With r2SCAN+rVV10, we obtain for C16H28Cl6MnN4 [P-1, No. 2] a Weiss temperature θ_W of -1.4 K.
With r2SCAN+U+rVV10, we obtain for C8H18Cl3FeN2O6 [C2, No. 5] a Weiss temperature θ_W of -2.2 K.
Calculations on Ru2MnCr [Amm2, No. 38] with DFT (r2SCAN) yield a Weiss temperature θ_W of -1660 K.